Calculated properties

[r2SCAN meta-GGA] TaPt9Cu2 (P4/mmm, no. 123): plasma frequency = 4.33 eV, Fermi-surface rms average of vF = 3.08 ×10⁵ m/s, ρλ = 9.25 ×10⁻¹⁶ Ω m², ħω_p,min = 3.74 eV, plasma frequency along the direction where it is highest = 4.59 eV, electrical resistivity times electron mean free path (ρ·λ) for transport along the best axis = 8.18 ×10⁻¹⁶ Ω m²
[r2SCAN meta-GGA] Fe4Pd3Pt2 (C2/m): plasma frequency = 5.12 eV, Fermi-surface rms average of vF = 4.54 ×10⁵ m/s, ρλ = 11.9 ×10⁻¹⁶ Ω m², ħω_p,min = 4.88 eV, plasma frequency along the direction where it is highest = 5.34 eV, electrical resistivity times electron mean free path (ρ·λ) for transport along the best axis = 11.1 ×10⁻¹⁶ Ω m²
[r2SCAN meta-GGA] Ba2In4Sn3Ge (P-4m2, no. 115): plasma frequency = 5.03 eV, Fermi-surface rms average of vF = 9.40 ×10⁵ m/s, ρλ = 21.0 ×10⁻¹⁶ Ω m², ħω_p,min = 1.30 eV, plasma frequency along the direction where it is highest = 6.09 eV, electrical resistivity times electron mean free path (ρ·λ) for transport along the best axis = 14.8 ×10⁻¹⁶ Ω m²
[r2SCAN+rVV10] KThPt2Sb2 (P-3m1, no. 164): plasma frequency = 3.24 eV, Fermi-surface rms average of vF = 6.28 ×10⁵ m/s, ρλ = 30.1 ×10⁻¹⁶ Ω m², ħω_p,min = 0.45 eV, plasma frequency along the direction where it is highest = 3.96 eV, electrical resistivity times electron mean free path (ρ·λ) for transport along the best axis = 20.3 ×10⁻¹⁶ Ω m²
[r2SCAN+rVV10] Ba5Zn3 (P4/mmm, no. 123): plasma frequency = 3.41 eV, Fermi-surface rms average of vF = 4.21 ×10⁵ m/s, ρλ = 18.7 ×10⁻¹⁶ Ω m², ħω_p,min = 2.68 eV, plasma frequency along the direction where it is highest = 3.72 eV, electrical resistivity times electron mean free path (ρ·λ) for transport along the best axis = 15.3 ×10⁻¹⁶ Ω m²
[r2SCAN meta-GGA] Ni6ZnAl (P-6m2): plasma frequency = 4.17 eV, Fermi-surface rms average of vF = 3.53 ×10⁵ m/s, ρλ = 12.3 ×10⁻¹⁶ Ω m², ħω_p,min = 3.52 eV, plasma frequency along the direction where it is highest = 5.23 eV, electrical resistivity times electron mean free path (ρ·λ) for transport along the best axis = 8.17 ×10⁻¹⁶ Ω m²
[r2SCAN meta-GGA] YCo2SnC (Cmcm, no. 63): plasma frequency = 3.08 eV, Fermi-surface rms average of vF = 3.54 ×10⁵ m/s, ρλ = 19.7 ×10⁻¹⁶ Ω m², ħω_p,min = 2.68 eV, plasma frequency along the direction where it is highest = 3.35 eV, electrical resistivity times electron mean free path (ρ·λ) for transport along the best axis = 16.6 ×10⁻¹⁶ Ω m²
[r2SCAN meta-GGA] Hf2NbSn (P4/mmm, no. 123): plasma frequency = 4.10 eV, Fermi-surface rms average of vF = 4.66 ×10⁵ m/s, ρλ = 14.2 ×10⁻¹⁶ Ω m², ħω_p,min = 4.04 eV, plasma frequency along the direction where it is highest = 4.22 eV, electrical resistivity times electron mean free path (ρ·λ) for transport along the best axis = 13.1 ×10⁻¹⁶ Ω m²